Simulation summary

Within r2SCAN, a random alloy of Zn0.938Ni0.062O (space group P63mc) is found to have a mean absolute spin magnetic moment within Ni atomic spheres of 1.58 μB.